Calculated properties

With rev-vdW-DF2, we obtain for carbon tetrabromide [Fdd2] a volume of the conventional unit cell (40 atoms) of 1233 Å³.